{"compound": "MgNi3", "space_group": "P63/mmc, No. 194", "method": "EAM (force field)", "remark": "doubtful: it relaxed to a cell whose proportions differ from the given one's by over 8%", "unit-cell volume (8 atoms) [Å³]": 119.2, "volume per atom [Å³]": 14.90}
{"compound": "Rh3In2S2", "space_group": "R-3m", "method": "r²SCAN", "unit-cell volume (hexagonal axes, Z = 3) [Å³]": 374.9}
{"compound": "TaP", "space_group": "Fm-3m", "method": "optB88-vdW", "unit-cell volume (Z = 4) [Å³]": 130.1}
{"compound": "MgCd4S3Te2", "space_group": "R3m", "method": "GGA-PBEsol", "unit-cell volume (hexagonal axes) [Å³]": 840.6, "number of atoms in the cell": 30, "volume per atom [Å³]": 28.02}
{"compound": "CaScAuTe3", "space_group": "P21/m, No. 11", "method": "GGA-PBEsol", "unit-cell volume [Å³]": 315.3, "number of formula units Z": 2}
{"compound": "Li8Ta7VO24", "space_group": "P1, No. 1", "method": "r²SCAN", "unit-cell volume (40 atoms) [Å³]": 405.6}
{"compound": "Cs3PtI", "space_group": "P-6m2, No. 187", "method": "r²SCAN+rVV10", "unit-cell volume [Å³]": 228.8, "number of atoms in the cell": 5}
{"compound": "CsRbAu2Te2Se4", "space_group": "C2, No. 5", "method": "GGA-PBEsol", "unit-cell volume [Å³]": 621.1, "number of atoms in the cell": 20, "volume per atom [Å³]": 31.05}
{"compound": "ordered Cd0.5Zn0.5Te", "space_group": "P3m1, No. 156", "method": "GGA-PBEsol", "unit-cell volume (4 atoms) [Å³]": 123.0}
{"compound": "CdHgBe2S4", "space_group": "P3m1", "method": "GGA-PBEsol", "unit-cell volume [Å³]": 153.6, "number of formula units Z": 1, "volume per atom [Å³]": 19.21}
{"compound": "Sn3Bi2Se6", "space_group": "P-31m, No. 162", "method": "PET-MAD-S 1.6 (machine-learned potential)", "unit-cell volume (11 atoms) [Å³]": 325.0}
{"compound": "CuAu-ordered In0.5Ga0.5Sb", "method": "CHGNet 0.3.0 (machine-learned potential)", "unit-cell volume [Å³]": 132.9, "number of atoms in the cell": 4}
{"compound": "La3ScAs5", "space_group": "P63/mcm, No. 193", "method": "GGA-PBE", "unit-cell volume [Å³]": 432.7, "number of atoms in the cell": 18}
{"compound": "Ca3Nb2O8", "space_group": "C2/m", "method": "r²SCAN+rVV10", "unit-cell volume [Å³]": 371.0, "number of atoms in the cell": 26}
{"compound": "chalcopyrite AgInSe2", "method": "PET-OMAD-S (machine-learned potential)", "unit-cell volume (16 atoms) [Å³]": 436.9, "volume per atom [Å³]": 27.31}
{"compound": "NaAcPb2Se4", "space_group": "I-4m2", "method": "r²SCAN", "unit-cell volume [Å³]": 477.0, "number of formula units Z": 2, "volume per atom [Å³]": 29.81}
{"compound": "LiPdPtBe", "space_group": "F-43m", "method": "r²SCAN", "unit-cell volume (Z = 4) [Å³]": 186.6}
{"compound": "Mg3S2Te", "space_group": "Cm, No. 8", "method": "GGA-PBEsol", "unit-cell volume [Å³]": 617.9, "number of formula units Z": 4}
{"compound": "Sr2ZnZrSe5", "space_group": "Cmc21, No. 36", "method": "r²SCAN+rVV10", "unit-cell volume [Å³]": 917.3, "number of atoms in the cell": 36}
{"compound": "orthorhombic MgSiO3 perovskite", "method": "rigid-ion Morse (force field)", "unit-cell volume [Å³]": 173.7, "number of atoms in the cell": 20, "volume per atom [Å³]": 8.685}
{"compound": "Ga6P2NAs3", "space_group": "P31m, No. 157", "method": "GGA-PBE", "unit-cell volume [Å³]": 244.3, "number of atoms in the cell": 12}
{"compound": "ZrSn3S7Se", "space_group": "P3m1, No. 156", "method": "rVV10", "unit-cell volume (Z = 1) [Å³]": 286.7}
{"compound": "TaWS2Te2", "space_group": "P3m1", "method": "r²SCAN+D3(BJ)", "unit-cell volume (12 atoms) [Å³]": 263.9}
{"compound": "ordered In0.5Ga0.5Te", "space_group": "I222, No. 23", "method": "vdW-DF", "unit-cell volume (16 atoms) [Å³]": 554.9, "volume per atom [Å³]": 34.68}